Calculated properties

DFT (r2SCAN) gives tetragonal Nb3Ga2 in P4/mbm a bulk modulus of 179 GPa.
DFT (r2SCAN) predicts that orthorhombic W3Cr13 in Amm2 has an unsigned on-site spin magnetic moment (W, w/ SOC) of 0.73 μ_B and a total m_s (with SOC) of 0.14 μB per formula unit.
GW (G0W0 from r²SCAN) gives monoclinic In3GaP3As in Cm (+1.2% biaxial strain parallel to (001)) a calculated lowest direct bandgap of 1.022 eV.
r²SCAN+rVV10 predicts that tetragonal NaTlGa2Te4 in I422 has a conduction-band effective mass of 0.24 m₀.
DFT (r2SCAN) gives tetragonal Li4NbO4 in I4/m an imaginary part of the interband dielectric function at 3 eV of 0.18 and an imaginary part of the interband dielectric function at 5 eV of 0.65.
r²SCAN+rVV10 predicts that monoclinic antimony trisulfide (Sb2S3) in C2/m has an energy above the convex hull of 41 meV/atom, an energy of cohesion of 3.24 eV per atom, a ρ of 4.41 g/cm³ and a formation energy with SOC of -0.269 eV per atom. As measured, Sb2S3 (Pnma) has a cohesive energy of 3.12 eV per atom (heats of formation) and a formation enthalpy of -36 kcal/mol (298 K). As measured, Sb2S3 (orthorhombic, Pnma) has a density of 4.6 g/cm³.
r²SCAN with HSE06 band edges predicts that a Cd_i center in orthorhombic CdBeS2 in Pna21 has an E_ZPL (hole capture, initial charge +1) of 2.48 eV, a lattice relaxation energy for hole capture by the +1 charge state of 0.52 eV, an avg. phonon energy (h⁺ capture at q = +1) of 41 meV, a lower bound to the Huang-Rhys S factor for hole capture at a centre in charge state +1 of 12.7, a classical nonradiative hole-trapping barrier (defect charge +1 before capture) of 1.84 eV and a vertical emission energy for radiative hole capture by the +1 state of 1.96 eV.
r²SCAN with HSE06 band edges predicts that a Ti_Al center in orthorhombic Sr2Al2O5 in Ima2 (Wyckoff site 4a, x = 0, y = 0, z = 0.5) (remark: further charges may be stable) has a transition level ε(1+/0) measured from the VBM of 3.41 eV, a transition level ε(1+/0) measured down from the CBM of 1.16 eV, a transition level ε(0/1-) measured from the VBM of 4.47 eV and a transition level ε(0/1-) measured down from the CBM of 0.10 eV.
DFT (PBEsol) predicts that monoclinic AlNb2Mo2W in Cm has a volume of 16.0 Å3/atom.
DFT (r2SCAN) predicts that rhombohedral Cs2Pb(SO4)2 in R-3m has a conduction-band effective mass of 1.30 m₀.
DFT (r2SCAN) gives orthorhombic TaCrP in Pnma a magnetic moment per atom of 0.60 Bohr magnetons per atom.
BEEF-vdW predicts that triclinic Al2Si2S3O3 in P1 has a volume of 14.7 Å3/atom.
r²SCAN+rVV10 predicts that P4/nmm HfSiS(001) on C2/m Al2O3(100) (remark: this method failed a lab check: work of separation) has an interface separation energy of 0.33 J/m^2.
r²SCAN+U predicts that monoclinic K2CuPt2O6 in C2/m has a volume of 13.9 Å3/atom.
DFT (r2SCAN) predicts that orthorhombic Zr2Se in Pnnm has a spectral reflectance R(λ) at 450 nm of 49 %, a spectral reflectance R(λ) at 550 nm of 52 %, a spectral reflectance R(λ) at 633 nm of 53 % and a spectral reflectance R(λ) at 650 nm of 54 %.
r²SCAN + SOC gives orthorhombic BaLaAuSe2S in Cmcm a Seebeck coefficient α at 900 K without doping of -228 uV/K.
r²SCAN, of the electrons alone, at long wavelengths predicts that tetragonal NaBaMgGaSe4 in I-4 has a birefringence of 0.047 and a real part of the refractive index of 2.241.
hybrid DFT (HSE06) predicts that rhombohedral Sc3GaAlN5 in R3m (-3% uniaxial strain parallel to [0001]) has a calculated band gap of 3.71 eV.
N12 gives In substituting for Pt (site 2 of 2) in SnPt4S10 in P-1 (1 in 8) (remark: doubtful: it includes the strain energy of another functional's geometry) a substitution energy E_sub of 0.84 eV.
DFT (r2SCAN) gives BaSr2Y in P4/mmm a ρ of 3.318 g/cm³, an average nearest-neighbor distance of 3.932 Å, a cell parameter a of 4.375 Å, a c lattice constant of 10.50 Å and a Sr-site bond length averaged over the 13 nearest neighbours of 4.189 Å.
r²SCAN+U gives NiFeF4 in Pnc2 a spacing between the uppermost valence band and the next one of like spin of 1.84 eV.
DFT (r2SCAN) predicts that monoclinic CoIr in Cm has an electron occupation of the 3d subshell per cobalt atom of 7.7, a centre of gravity of the occupied Co 3d states with respect to the Fermi energy of -2.74 eV, an electron occupation of the 5d subshell per iridium atom of 8.0 and a centre of gravity of the occupied Ir 5d states with respect to the Fermi energy of -3.74 eV.
r²SCAN shifted to the HSE06 gap gives tetragonal Pr2Cu2O2TeSe in P4mm (remark: 4f levels left out) a calculated onset–gap separation (E_onset − E_gap) of 0.39 eV, an absorption threshold for vertical transitions at α = 10 μm⁻¹ of 3.27 eV, an absorption coefficient at 589 nm from direct transitions of 0.00 per μm and an ideal solar cell efficiency for a 0.5 μm thick absorber with direct absorption only of 12.5 %.
r²SCAN+rVV10 gives tetragonal KCaAs in P4/nmm (remark: has imaginary modes) a largest imaginary phonon frequency of -13 cm⁻¹, a maximum phonon wavenumber of 266 cm⁻¹ and a zone-center wavenumber ν_LO of the highest longitudinal mode of 238 cm⁻¹.
TM gives monoclinic ordered Ge1.25Si1.75C in Pm a near-Fermi-level density of states (DOS, window half-width ≈ 0.4 eV) of 0.082 states/eV per atom.
r²SCAN+rVV10 with HSE06 band edges predicts that a film of BaSi2O5(100) (Pnma) on BP(110) (F-43m) has a VBO (BaSi2O5 relative to BP) of -0.67 eV and a CBO (BaSi2O5 relative to BP) of 4.06 eV.
DFT (r2SCAN) predicts that triclinic YRhWO6 in P-1 has a calculated band gap of 1.01 eV.
DFT (r2SCAN) predicts that AgHg2InSe2S2 in P1 has a volume of 27.0 Å3/atom.
r²SCAN+rVV10 gives K2CeCu2Se4 in C2/m an energy above the convex hull of 0.0 meV/atom, an energy of cohesion of 4.08 eV per atom and a ρ of 4.94 g/cm³.
HSE06 + SOC predicts that electrons in La3Si3Cl2 in C2/m has a Seebeck coefficient at 900 K and a carrier concentration of 1e+18 cm⁻³ of -22 uV/K, a Seebeck coefficient at 900 K and a carrier concentration of 1e+19 cm⁻³ of -21 uV/K, a Seebeck coefficient at 900 K and a carrier concentration of 1e+20 cm⁻³ of -21 uV/K and a Seebeck coefficient at 900 K and a carrier concentration of 1e+21 cm⁻³ of -19 uV/K.
DFT (PBEsol) predicts that tetragonal BaSr2Lu2O6 in I4/mmm has an E_f of -3.05 eV per atom.
DFT (r2SCAN) predicts that cubic Ba3Ni4In4 in I-43m has an electron occupation of the 5p subshell per indium atom of 2.6 and a centre of gravity of the occupied In 5p states with respect to the Fermi energy of -1.94 eV.